Computed values

crystal, space group, functional, result, experimental value
C11H12O5, P1, r²SCAN+rVV10, E_above_hull 171 meV atom⁻¹; cohesive energy of the solid 4.96 eV atom⁻¹; theoretical density 1.57 g/cm³, -
Ba₂Mn₂O₅, Pbam, r²SCAN+U, E_above_hull 22 meV atom⁻¹; theoretical density 6.08 g/cm³, -
PbTe, P63/mmc, r²SCAN+rVV10, E_above_hull 44 meV atom⁻¹; cohesive energy of the solid 3.25 eV atom⁻¹; theoretical density 8.01 g/cm³; ΔH_f (incl. SOC) -0.361 eV atom⁻¹, "PbTe (Fm-3m): cohesive energy = 465 kJ/mol (heats of formation), formation enthalpy = -69.5 kJ/mol, or -0.36 eV/atom; PbTe (cubic, Fm-3m): density = 8242 kg/m³ (300 K)"
C12H13NO5, P-1, r²SCAN+rVV10, E_above_hull 178 meV atom⁻¹; cohesive energy of the solid 4.97 eV atom⁻¹; theoretical density 1.51 g/cm³, -
BaLaReN₄, P2₁/m, DFT-r2SCAN, E_above_hull 0.0 meV atom⁻¹; cohesive energy of the solid 5.77 eV atom⁻¹; theoretical density 6.51 g/cm³; ΔH_f (incl. SOC) -1.093 eV atom⁻¹, -
LaWO4Br, C2/m, DFT-r2SCAN, E_above_hull 0.0 meV atom⁻¹; cohesive energy of the solid 6.28 eV atom⁻¹; theoretical density 5.48 g/cm³; ΔH_f (incl. SOC) -2.764 eV atom⁻¹, -
K₂CuNbSe₄, Fddd, r²SCAN+rVV10, E_above_hull 0.0 meV atom⁻¹; cohesive energy of the solid 4.03 eV atom⁻¹; theoretical density 4.02 g/cm³, -
Rb₂AgRhCl₆, Fm-3m, r²SCAN+rVV10, E_above_hull 0.0 meV atom⁻¹; cohesive energy of the solid 3.33 eV atom⁻¹; theoretical density 3.99 g/cm³, -
RbThSe₂F, P2₁/m, r²SCAN+rVV10, E_above_hull 38 meV atom⁻¹; cohesive energy of the solid 5.19 eV atom⁻¹; theoretical density 5.36 g/cm³; ΔH_f (incl. SOC) -2.496 eV atom⁻¹, -
rhombohedral Li₃Fe₂(PO₄)₃, -, r²SCAN+U, E_above_hull 6 meV atom⁻¹; theoretical density 3.07 g/cm³, -
Ba₂Mn(BO₃)₂, C2/m, r²SCAN+U, E_above_hull 0.0 meV atom⁻¹; theoretical density 5.19 g/cm³, -
Ba₆Bi₂SbI₃, C2/m, r²SCAN+rVV10, E_above_hull 0.0 meV atom⁻¹; cohesive energy of the solid 3.74 eV atom⁻¹; theoretical density 5.27 g/cm³; ΔH_f (incl. SOC) -1.600 eV atom⁻¹, -